First-principles data

formula & space group & theory & result \\
\hline
TbPdGe2 & Immm & r²SCAN & unit cell volume 617.3 Å³; number of atoms in the cell 32 \\
Cu3PS4 & P-43m & r²SCAN & conventional cell volume 137.0 Å³; number of atoms in the cell 8; volume per atom 17.13 Å³ \\
MgB$_{2}$ZrO$_{6}$ & R$\bar{3}$, No. 148 & MACE-MPA-0 (machine-learned potential) & volume of the unit cell (hexagonal axes, Z = 3) 309.1 Å³ \\
Cu5Al4 & I4/mmm & EAM (force field) & volume of the unit cell 256.6 Å³; number of atoms in the cell 18 \\
Mg$_{19}$Zn$_{8}$N$_{18}$ & P31m, No. 157 & r²SCAN & cell volume (45 atoms) 548.5 Å³; volume per atom 12.19 Å³ \\
Sn3Ge3Si2 & Pmm2 & optPBE-vdW & volume of the conventional unit cell 221.6 Å³; number of formula units Z 1 \\
Sr$_{5}$CaSSe$_{3}$Te$_{2}$ & Cm, No. 8 & PBEsol & unit-cell volume (Z = 2) 735.1 Å³ \\
NbZrHfVO8 & I-4 & r²SCAN+D3(BJ) & volume of the conventional unit cell 256.6 Å³; number of atoms in the cell 24 \\
MgSc2Ru & P4/mmm & SCAN & cell volume (4 atoms) 79.98 Å³; volume per atom 20.00 Å³ \\
ZrTe$_{2}$S$_{6}$ & C2/m, No. 12 & rVV10 & unit cell volume (Z = 2) 450.2 Å³; volume per atom 25.01 Å³ \\
SnGeSe$_{4}$ & Cmmm, No. 65 & HSE06 & volume of the unit cell 310.3 Å³; number of formula units Z 2 \\
MgAg$_{2}$SiS$_{4}$ & P1, No. 1 & PBEsol & unit cell volume (Z = 2) 337.4 Å³; volume per atom 21.09 Å³ \\